Simulation summary

Compound; Symmetry; Case; Theory; Remark; Result
MgNiRuIn; #216; -; DFT-r2SCAN; -; "absorption of a small sphere in water (400 to 700 nm) 22 μm²/μm³; absorption of a small sphere in water (700 to 1350 nm) 6.2 μm²/μm³"
CaYPdAu; #38; -; DFT-r2SCAN; -; "reflectance (450 nm) 46 %; reflectance (550 nm) 56 %; reflectance (633 nm) 49 %; reflectance (650 nm) 51 %"
HgSbAs; R3m; -; DFT-PBEsol; -; "density of states within about 0.2 eV of the Fermi level 0.294 states/eV per atom; mean Fermi velocity 7.913 10⁵ m/s; shear modulus (Hill average) 13.34 GPa; Young's modulus (Hill average) 34.60 GPa; elastic constant C11 58.65 GPa; elastic constant C12 27.29 GPa"
PtInBi; #216; -; DFT-r2SCAN; -; "electrons per atom (filled shells, Pt 5d) 9.1; band centre from the Fermi level (filled shells, Pt 5d) -3.65 eV; electrons per atom (filled shells, In 5s) 1.3; band centre from the Fermi level (filled shells, In 5s) -5.75 eV; electrons per atom (filled shells, In 5p) 1.8; electrons per atom (filled shells, Bi 6s) 1.7"
Co2PdTe4; #227; -; DFT-r2SCAN; -; "electron phonon coupling lambda 0.34; three lowest branches share of lambda 23 %; superconducting temperature 0.00 K; superconducting temperature anisotropic 0.00 K; Sommerfeld coefficient with phonon enhancement 8.6 mJ/(K² mol of formula units); states of both spins at Fermi level 0.39 per eV per atom"
ordered BaSr0.5Ca3.5Zn; #107; -; DFT-HSE06; -; volume 41.8 Å³/atom
hafnon (HfSiO4); -; Ti–F defect pair (Ti_Hf–F_O); DFT-r2SCAN; -; "metastable transition level above valence band (-1/-2) 6.07 eV; metastable transition level above valence band (-2/-3) 5.40 eV"
MgHg2Se2S; #36; holes; r²SCAN + SOC; The undoped crystal's own electrons and holes change the coefficient by 10 μV/K or more up to 10¹⁸ per cm³ at 900 K, and the second set's often at heavier doping and lower temperature too. Those values hang on the gap, and on giving electrons and holes the same relaxation time. r2SCAN usually makes a gap too narrow. HSE06 gives these bands a gap of 1.21 eV; "highest power factor over relaxation time (300 K) 6.1 ×10¹⁰ W/(m K² s); highest power factor over relaxation time (600 K) 20 ×10¹⁰ W/(m K² s); highest power factor over relaxation time (900 K) 36 ×10¹⁰ W/(m K² s)"